First-principles data

* BaPtSi (space group P213): r²SCAN mean linear thermal expansion at 300 K 8.6 ppm/K, mean linear thermal expansion from 300 to 1000 K 9.1 ppm/K, fully quasi harmonic thermal expansion at 300 K 8.9 ppm/K, mean Gruneisen parameter at 300 K 1.31, thermal pressure at 300 K 2.1 MPa/K, zero point swelling 0.35 % of volume
* zinc-blende GaSb (space group F-43m): r2SCAN+rVV10 mean linear thermal expansion at 300 K 6.4 ppm/K, mean linear thermal expansion from 300 to 1000 K 6.7 ppm/K, fully quasi harmonic thermal expansion at 300 K 6.6 ppm/K, mean Gruneisen parameter at 300 K 0.76, thermal pressure at 300 K 1.1 MPa/K, zero point swelling 0.32 % of volume [lab value: linear thermal expansion coefficient = 6.7 10⁻⁶/K (300 K), Grüneisen parameter = 0.75 (high-temperature value, thermal expansion)]
* Zn3BeTe4 (space group P-43m): r2SCAN+rVV10 mean linear thermal expansion at 300 K 8.5 ppm/K, mean linear thermal expansion from 300 to 1000 K 9.2 ppm/K, fully quasi harmonic thermal expansion at 300 K 8.9 ppm/K, mean Gruneisen parameter at 300 K 0.94, thermal pressure at 300 K 1.4 MPa/K, zero point swelling 0.47 % of volume
* Gd2O3 (space group Ia-3): r²SCAN mean linear thermal expansion at 300 K 6.7 ppm/K, mean linear thermal expansion from 300 to 1000 K 7.7 ppm/K, fully quasi harmonic thermal expansion at 300 K 6.9 ppm/K, mean Gruneisen parameter at 300 K 1.28, thermal pressure at 300 K 2.8 MPa/K, zero point swelling 0.55 % of volume [lab value: linear thermal expansion coefficient = 10.5 10⁻⁶/K (293 to 1273 K)]